Within r²SCAN, FNZn₂ [Pna2₁] is found to have a static dielectric constant of 8.
Within r²SCAN, LuOPZn [R-3m] (-0.8% uniaxial strain along [1-100]) is found to have a static dielectric constant of 18.
Within PBEsol, InO₄Rb₂Tl [P2/m] (-1% biaxial strain in the (010) plane) is found to have a static dielectric constant of 13.
O₇Sc₂Si₂ [P2₁/c] (on the lattice of Y2Si2O7) was studied in r²SCAN, where its static dielectric constant equals 19.
Within BLYP, cadmoindite (CdIn₂S₄) is found to have a static dielectric constant of 16. When it is measured, the static permittivity is 17.
Within r2SCAN+U and HSE06, F₃FeRb [Cmmm] is found to have a static dielectric constant of 7.
MgCd3S2Se2 [R3m] (at 1.5 GPa) was studied in r²SCAN, where its static dielectric constant equals 8.
Within r2SCAN+U and HSE06, FeMg₂O₆Ru [R3] is found to have a static dielectric constant of 20.
SSe₇Zn₈ [F-43m] was studied in r²SCAN, where its static dielectric constant equals 9.
Within LDA, CsCl-type CsBr [Pm-3m] is found to have a static dielectric constant of 7. When it is measured, the static permittivity is 6.66 (290 K).
Within r²SCAN, CdK₂SiTe₄ [I-42m] (+1.2% shear strain between [110] and [001]) is found to have a static dielectric constant of 10.
Cu₄FeGe₂S₈Zn [Amm2] was studied in r2SCAN and HSE06, where its static dielectric constant equals 9.
GeNiS [Pca2₁] was studied in r²SCAN, where its static dielectric constant equals 34.
Within r²SCAN, KO₄Pd₂Rb₃ [Cm] is found to have a static dielectric constant of 9.
Cd₂Hg₂Te₅Zn [I-4m2] was studied in r2SCAN and r2SCAN+rVV10, where its static dielectric constant equals 15.
Within r²SCAN, InS₂Sc [P6₃/mmc] is found to have a static dielectric constant of 60.